DFT results

At the AM05 level, CsO2F2 (C2/m) (remark: without LO-TO splitting) shows a highest phonon wavenumber at q = 0 (without LO–TO splitting) of 1555 cm⁻¹.
According to DFT (r2SCAN), ScY4S5 (I4/mmm) has a worst-axis ρ0λ of 12.2 ×10⁻¹⁶ Ω m².
According to hybrid DFT (HSE06), CuPtO4 (I41md) has a magnetic moment per atom of 0.50 Bohr magnetons per atom.
According to AM05, PtMn2Ge (P4/mmm) has a heat of formation of -0.23 eV per atom.
According to DFT (r2SCAN), CrMn2Se3S (Cm) has a 44 component of the elastic stiffness tensor in Voigt notation of 29.0 GPa, a 55 component of the elastic stiffness tensor in Voigt notation of 27.0 GPa, a 66 component of the elastic stiffness tensor in Voigt notation of 28.9 GPa, a 15 component of the elastic stiffness tensor in Voigt notation of -3.3 GPa, a 25 component of the elastic stiffness tensor in Voigt notation of -5.4 GPa and a 35 component of the elastic stiffness tensor in Voigt notation of -7.8 GPa.
At the DFT (r2SCAN) level, Sc5YSiSe3S2 (Cm) shows a lattice parameter a of 6.646 Å, a length of lattice vector b of 11.52 Å, a unit-cell edge length c of 6.741 Å, a ρ of 4.384 g/cm^3, an average nearest-neighbor distance of 2.655 Å and an interaxial angle β in the conventional cell of 109.3 deg.
According to DFT (r2SCAN), Mg2Ag5In5 (Pmmm) has a hyperbolic bandwidth of 0.00 eV and a mean ε2 over 800–2500 nm (interband only, no Drude term) of 49.
At the DFT (r2SCAN) level, Hf4C3N (R-3m) shows a signed spin polarisation of the current (majority +, minority −) of 0.00 %, a smallest principal value of the plasma frequency tensor of 3.59 eV, a max. eigenvalue of the ωp tensor of 5.19 eV, a resistivity–mean free path product of 19.9 10⁻¹⁶ Ω m², a ρ × λ (best axis) of 16.8 10⁻¹⁶ Ω m² and a (ρλ)_max (worst axis) of 32.0 10⁻¹⁶ Ω m².